Simulation summary

Ba3SrCa2W2O12 (P1), electrons by r2SCAN+SOC -> thermoelectric power at 300 K and a carrier density of 1e+18 cm⁻³ -600 μV K⁻¹, thermoelectric power at 300 K and a carrier density of 1e+19 cm⁻³ -404 μV K⁻¹, thermoelectric power at 300 K and a carrier density of 1e+20 cm⁻³ -219 μV K⁻¹, thermoelectric power at 300 K and a carrier density of 1e+21 cm⁻³ -74 μV K⁻¹
VW2Mo2 (R-3m) by DFT-r2SCAN -> imaginary dielectric function ε2 (interband only) at 3 eV 21, imaginary dielectric function ε2 (interband only) at 5 eV 24
BiSnRh2 (No. 187) by DFT-r2SCAN -> real part of the dielectric constant at a wavelength of 633 nm -5.1, Im(ε) at 633 nm 14
Pt6Ca2P (No. 12) by DFT-r2SCAN -> E_form -0.85 eV/atom